Computed values

crystal; space group; method; result
PdV₃; Cmmm; DFT-PBEsol; "unit cell volume (Z = 2) 106.7 Å³; volume per atom 13.34 Å³"
(NH₄)₄(CO₃)(HCO₃)₂·H₂O; Fmm2; r2SCAN+rVV10; "unit cell volume 1146 Å³; number of atoms in the cell 148"
BaSrScSbO6; R3; MACE-MPA-0 (machine-learned potential); "unit cell volume (hexagonal axes) 417.2 Å³; number of atoms in the cell 30"
TaV2WTe8; Imm2; rVV10; "unit cell volume 645.4 Å³; number of atoms in the cell 24"
Ga₁₂Rb₂Se₁₃; Amm2; r2SCAN+rVV10; "cell volume V 2847 Å³; number of formula units Z 4; volume per atom 26.36 Å³"
MgHgS2; Pmn21; r2SCAN+SOC; "cell volume 192.9 Å³; number of formula units Z 2"
ZnSiPAs; I2₁2₁2₁; DFT-HSE06; "volume of the unit cell 325.3 Å³; number of formula units Z 4"
Ir₂Sr₅O₉; P321; DFT-r2SCAN; "conventional cell volume (Z = 3) 693.1 Å³; volume per atom 14.44 Å³"
MnGeBr4; C2/m; rVV10; cell volume V (12 atoms) 341.7 Å³
Ca2Ag3Ga; Cm; DFT-r2SCAN; unit-cell volume (12 atoms) 269.7 Å³
InHf₂; P6₃/mmc; BEEF-vdW; conventional cell volume (6 atoms) 131.7 Å³
Zn₄BeMgSe₂Te₄; Cm; r2SCAN+D3(BJ)+SOC; cell volume (24 atoms) 615.8 Å³
BaS; P6₃/mmc; DFT-PBEsol; "unit-cell volume 124.5 Å³; number of atoms in the cell 4"
Mo₂RuNb; Imm2; HSE12s; "unit-cell volume (Z = 2) 122.9 Å³; volume per atom 15.37 Å³"
Zn2SiO4; I4/mmm; DFT-PBEsol; "unit-cell volume 129.5 Å³; number of formula units Z 2"
AlNiCo₂; I4/mmm; DFT-PBE; "conventional cell volume 91.43 Å³; number of formula units Z 2; volume per atom 11.43 Å³"
Au2MnO3; Pmmn; PBE+U; "unit cell volume 164.8 Å³; number of atoms in the cell 12"
NaSrSb; P-62m; DFT-PBE; "cell volume V 291.2 Å³; number of atoms in the cell 9"
Pt₃PdFe₁₂; Im-3m; MACE-MPA-0 (machine-learned potential); unit-cell volume (Z = 2) 418.0 Å³
Ga4BP5; R3m; GFN1-xTB (tight binding); unit-cell volume (hexagonal axes, 30 atoms) 614.2 Å³
Na₂Sb₂STe₂Se; P1; DFT-PBEsol; "volume of the unit cell 231.1 Å³; number of formula units Z 1"
NaB2F7; P21; DFT-r2SCAN; "unit cell volume 291.2 Å³; number of atoms in the cell 20; volume per atom 14.56 Å³"
Cu₂₁Ir₂Ag; P2/m; DFT-HSE06; unit-cell volume (Z = 1) 298.7 Å³
BaAu2Ga2; I4/mmm; DFT-PBEsol; "volume of the unit cell 224.3 Å³; number of formula units Z 2; volume per atom 22.43 Å³"